Calculated properties

HgCd4SeTe4 in R3m, +1.5% biaxial strain in the (0001) plane, other dimensions held | LDA | total energy per atom referenced to zero strain: 4.715 meV per atom | average of the two in-plane principal stresses (tension taken as positive): 1.509 GPa
CaPbVCl6 in P-31c | r²SCAN+U+rVV10 | magnetization M: 0.00 Bohr magnetons per atom
Zn3ScAlO6 in R3m, at 300 K | r2SCAN | frequency at which the normalised accumulated lattice thermal conductivity reaches 50%: 80 cm-1 | frequency at which the normalised accumulated lattice thermal conductivity reaches 90%: 248 cm-1
Ba3Sr2In4 in P-3m1 | HSE06 | density of electronic states g(E) within roughly 0.2 eV on either side of the Fermi level: 0.633 states/eV per atom
layered double perovskite Cs4CuSb2Cl12 | r²SCAN+U+rVV10 | ΔE_f: -1.60 eV atom⁻¹
MgAg6Al in P4/mmm | PET-MAD-S 1.6 (machine-learned potential) | bulk modulus B: 78 GPa
BaSr2Zn4 in Immm | r2SCAN | bulk modulus B: 28 GPa
1L GaSe in contact with TiN(110) | r²SCAN+rVV10 (remark: the sheet didn't stay whole) | rigid work of separation: 1.52 J/m^2 | interlayer distance: 2.61 angstrom | contact work function: 3.08 eV | change in E_vac after adding the 2D layer: 1.16 eV
CdAs2 in Pna21 | r²SCAN+rVV10 | bulk modulus B: 53 GPa
TaZrC2 in R3m, on the lattice of TaNbC2 | optB88-vdW | density of electronic states g(E) within roughly 0.2 eV on either side of the Fermi level: 0.438 states/eV per atom | Fermi velocity averaged over the Fermi surface: 3.780 10⁵ m/s
RhCu2Zn4 in Cmmm | r2SCAN | elastic modulus c11: 148 GPa | elastic modulus c12: 121 GPa | elastic modulus c13: 111 GPa | elastic modulus c22: 212 GPa | elastic modulus c23: 74.0 GPa | elastic modulus c33: 177 GPa
Ta7Nb12N20 in P-6m2 | PBEsol | volume per atom: 10.6 Å^3/atom
NbMnAs(10-10) surface in P-62m, 22.3 Å thick film | HSE06 (remark: not the ground state) | density of electronic states g(E) within roughly 0.2 eV on either side of the Fermi level: 0.383 states/eV per atom | spin polarisation of the electronic states near the Fermi level: -5.70 % | highest spin moment of any atom: 3.974 Bohr magnetons
tetragonal CuAl2(110)/tetragonal CaHI(001) | r²SCAN+rVV10 (remark: this method failed a lab check: work of separation) | ideal work of separation: 0.26 J/m^2
Sr6Rh5O15 in R32, (21-31) surface, ending in O (out of RhO2) over Sr (out of SrO), half a plane of O, Rh, SrO, RhO, 2 O and RhO2, from the bulk band edges | r2SCAN | surface ionization energy: 4.02 eV
gillespite I (BaFeSi4O10) | r²SCAN+D4 | spin magnetic moment of Fe: 3.42 Bohr magnetons